PBE run on zinc-blende GaP (F-43m) finished: unit-cell volume = 166.7 Å³, number of atoms in the cell = 8
r2SCAN run on Hf3MoZr2C2N4 (Amm2) finished: volume of the conventional unit cell (Z = 2) = 285.2 Å³
r2SCAN run on Cs3BrI2 (P-3m1) finished: volume of the conventional unit cell = 332.9 Å³, number of atoms in the cell = 6, volume per atom = 55.49 Å³
r2SCAN run on Y5GeSe4 (I4/m) finished: unit-cell volume (Z = 2) = 486.4 Å³, volume per atom = 24.32 Å³
HSEsol run on chalcopyrite BeSiAs2 (I-42d) finished: cell volume = 296.3 Å³, number of formula units Z = 4, volume per atom = 18.52 Å³
r2SCAN+D3(BJ) run on HfH2S2 (C2/m) finished: cell volume V (10 atoms) = 189.2 Å³
r2SCAN run on Sr2Mn2CuAs3 (P63/mmc) finished: conventional cell volume (16 atoms) = 365.8 Å³
r2SCAN run on Ba3Tb2O5Cl2 (I4/mmm) finished: volume of the conventional unit cell (Z = 2) = 492.7 Å³
r2SCAN run on Ba3CaO4 (R-3c) finished: volume of the conventional unit cell (hexagonal axes) = 959.5 Å³, number of formula units Z = 6
HSE06 run on Mg4TeSe3 (Pm-3m) finished: unit cell volume (8 atoms) = 174.5 Å³
PBE run on Cd4Se3Te (P3m1) finished: unit cell volume = 248.8 Å³, number of formula units Z = 1, volume per atom = 31.10 Å³
MACE-MPA-0 (machine-learned potential) run on Ru2CSi (P2_1) finished: cell volume V (Z = 2) = 98.72 Å³, volume per atom = 12.34 Å³